Calculated properties

Crystal  Symmetry  Theory  Cell volume V (12 atoms) [Å³]
Ga2InN3 (gallium indium nitride)  I4/mmm  PET-OMat-S (machine-learned potential)  132.3